First-principles data

Compound & Symmetry & Functional & Result \\
\hline
In6N5As & P31m & PBEsol & unit cell volume (12 atoms) 205.5 Å³ \\
CrFeGaMn$_3$O$_8$ & #160 & r²SCAN+U & unit cell volume (hexagonal axes, Z = 3) 460.7 Å³ \\